DFT results

formula	symmetry	case	method	remark	E_vac − EF [eV]	measured
(0001) Ca3Mg4 surface	P6_3/m, No. 176	film 8.2 angstroms in thickness	HSE06	-	3.3	-
(100) BaIrSnGe surface	P4/nmm, No. 129	film 6.3 angstroms in thickness	r²SCAN+D3(BJ)	-	2.8	-
(11-20) InGa4Bi surface	P6/mmm, No. 191	film 11.8 angstroms in thickness	vdW-DF3-opt2	-	4.3	-
(111) L21 Ni2TiGa surface	-	outermost layer half a plane of Ga, subsurface Ni	r2SCAN	-	4.9	-
(110) tin surface	Pa-3, No. 205	film 4.2 angstroms in thickness	LDA	doubtful: the cells may differ in a second way, such as a distortion that only some of them made, so their differences needn't come from the stated change	4.6	Sn (I41/amd): work function = 4.5 eV
(0001) InZr3N2 surface	P6_3/mmc, No. 194	outermost layer In, subsurface Zr	r2SCAN	-	4.0	-
Mn3SnB	Pm-3m	(110) surface	r2SCAN	-	3.5	-
ScPd5S	P4/mmm	(101) surface, ending in Pd over Pd and Pd	r2SCAN	-	4.3	-
(0001) Zr3Cu4Si2 surface	P-62m, No. 189	outermost layer Zr3Cu, subsurface Cu3Si2	r2SCAN	-	4.2	-
(001) Pt6B surface	C2/c, No. 15	outermost layer 3 Pt, subsurface B	r2SCAN	-	5.7	-
MgHf3B8	Pmmm	(001) surface	r2SCAN	-	3.7	-
AuInCr4S8	F-43m	(311) surface, ending in half a plane of S over Cr, 2 S, S, S and Au	r2SCAN	-	5.7	-
(11-22) HfCu2 surface	P6/mmm, No. 191	-	r2SCAN	-	4.0	-
ZnFeSnO4	Imma	(101) surface, ending in Fe over Zn	r2SCAN	-	3.8	-
Y2BiO5	P21/c	(102) surface, ending in YBi over 10 O	r2SCAN	-	4.0	-
(10-10) Sc4RhPd2Ag surface	R-3m, No. 166	film 5.3 angstroms in thickness	r²SCAN+D3(BJ)	-	3.4	-
(0001) Y2PTe surface	P6_3/mmc, No. 194	outermost layer half a plane of Te, subsurface Y	r²SCAN+rVV10	-	4.7	-
(11-20) SrCo2Al9 surface	P6/mmm, No. 191	outermost layer half a plane of Al, subsurface 2 Al and SrCo2Al3	r2SCAN	-	4.1	-
(100) Sc4SbTe3 surface	I4/mmm, No. 139	outermost layer Sc4SbTe3, subsurface Sc4SbTe3	r²SCAN+rVV10	-	3.3	-
Au6Ag5Sn	-	(010) film, about 9 Å thick ({11-20} on the underlying hexagonal axes), with Li for the outermost Ag	LDA	-	3.7	-
Ho3Mn3Ga2Si	P-62m	(11-20) surface, ending in 2 Mn over Ga2Si	r2SCAN	-	4.0	-
(100) YRhSi surface	Pnma, No. 62	outermost layer Rh, subsurface Si	r2SCAN	-	5.0	-
(213) Zr2Zn surface	I4/mmm, No. 139	-	r2SCAN	-	3.8	-
(110) W3Fe3N surface	Fd-3m, No. 227	outermost layer half a plane of Fe, subsurface 2 W	r2SCAN	-	4.2	-